Calculated properties

* monoclinic hafnium oxide, silicon–indium defect pair (Si_Hf–In_Hf): hybrid DFT (HSE06) acceptor level (0/-) above E_v 1.12 eV, acceptor level (0/-) below E_c 4.57 eV
* EuGe₄In₂Ir₄ in I4̄2m: DFT (r2SCAN) average Eu vibrational frequency ω_av 83 1/cm, average Ir vibrational frequency ω_av 132 1/cm, average In vibrational frequency ω_av 124 1/cm, average Ge vibrational frequency ω_av 193 1/cm
* Sc6InSn in P4/mmm: DFT (r2SCAN) 3d orbital population per Sc atom (occupied states) 1.9, E_F-referenced center of mass of the occupied Sc 3d partial DOS -1.16 eV, 5s orbital population per In atom (occupied states) 1.2, E_F-referenced center of mass of the occupied In 5s partial DOS -5.90 eV, 5p orbital population per In atom (occupied states) 2.9, E_F-referenced center of mass of the occupied In 5p partial DOS -1.90 eV
* cubic spinel zinc indium sulfide, sulfur-on-indium antisite defect, in the growth limit that most favours this defect: r²SCAN with HSE06 band edges defect formation energy of the +1 charge state for E_F at the valence band edge 1.16 eV, defect formation energy of the 0 charge state for E_F at the valence band edge 2.28 eV, defect formation energy of the -1 charge state for E_F at the valence band edge 4.07 eV
* Sr2RhPd3Ge4 in P-4m2: DFT (r2SCAN) bare plasma frequency ω_pl 4.56 eV, Fermi velocity v_F (rms) 5.29 ×10⁵ m/s, figure of merit ρ_0λ 13.3 ×10⁻¹⁶ Ω m², smallest principal plasma frequency 2.79 eV, highest plasma frequency ω_p in any direction 5.22 eV, figure of merit ρλ along the optimal transport axis 9.90 ×10⁻¹⁶ Ω m²
* AuO₅Pu in P1̄: r²SCAN shifted to the HSE06 gap calculated offset of the absorption onset above the band gap 0.71 eV, direct absorption edge (α = 10 μm⁻¹) 2.23 eV, 589 nm absorption coefficient due to k-conserving transitions 1.6 per μm, maximum theoretical PV efficiency for a 0.5-micrometer-thick absorber (direct absorption only) 15.6 %
* Mg₄STe₃ in Cm: DFT (PBEsol) directional harmonic mean hole mass ⟨1/m_h*⟩⁻¹ 0.498 mₑ, Hill shear modulus 12.06 GPa, E_VRH 32.78 GPa, highest Γ-point phonon frequency of the simulation cell 307.5 1/cm, E_mix (ref. MgTe and MgS, both P63mc) 35.14 meV atom⁻¹, ν_H 0.359
* Co₆Cu₂IrRu₆ in Cm, ε_[001] = -1.6%, uniaxial: DFT (r2SCAN) (remark: not the ground state; doubtful: two programs disagree under PBEsol) magnetic moment per atom 1.12 μB per atom
* monoclinic gallium oxide, vacancy–aluminum defect pair (Vac_Ga–Al_Ga): hybrid DFT (HSE06) (remark: Al_Ga–v_Ga can rearrange into a lower defect; shallow levels aren't counted) lowest stable charge state q_min -3 e
* SrFe2(SeO3)4 in P2/m: r²SCAN+U and HSE06 ε_s 10.6
* La₂Pt₂ScZr in Ibam: DFT (r2SCAN) bare plasma frequency ω_pl 3.44 eV, Fermi velocity v_F (rms) 3.58 ×10⁵ m/s, figure of merit ρ_0λ 16.1 ×10⁻¹⁶ Ω m², smallest principal plasma frequency 3.20 eV, highest plasma frequency ω_p in any direction 3.72 eV, figure of merit ρλ along the optimal transport axis 14.4 ×10⁻¹⁶ Ω m²
* HfNa₂S₄Sr in P2/m: DFT (r2SCAN) m_e* 0.66 mₑ